{"formula": "Br2OOs", "sg": "Immm, No. 71", "xc": "r2SCAN+rVV10", "electric field gradient V_zz at O [×10²¹ V/m²]": 2.54, "η of the EFG at O": 0.08, "magnitude of the O quadrupole coupling constant [MHz]": 1.57, "highest ν_NQR(O) [MHz]": 0.472, "electric field gradient V_zz at Br [×10²¹ V/m²]": -44.6, "η of the EFG at Br": 0.37}
{"formula": "CuLa2PtZn4", "sg": "Amm2, No. 38", "xc": "r²SCAN", "electric field gradient V_zz at Cu [×10²¹ V/m²]": 6.98, "η of the EFG at Cu": 0.03, "magnitude of the Cu quadrupole coupling constant [MHz]": 37.1, "highest ν_NQR(Cu) [MHz]": 18.6}